First-principles data

With DFT-r2SCAN, we obtain for K2Cu2PaS4 [C2/m, no. 12] a CBM effective mass of 3.00 m_e. With DFT-r2SCAN, we obtain for disodium disulfide [Cmce, no. 64] (shear strain of +0.75% between the [100] and [010] directions) (remark: doubtful: it relaxed to a cell whose proportions differ from the given one's by over 8%) a CBM effective mass of 0.64 m_e. Calculations on GaAl2N3 [Amm2] with DFT-PBEsol yield a CBM effective mass of 0.26 m_e. With r²SCAN+rVV10, we obtain for ordered Hf0.75Ti0.25Se2 [R-3m, no. 166] a CBM effective mass of 0.59 m_e.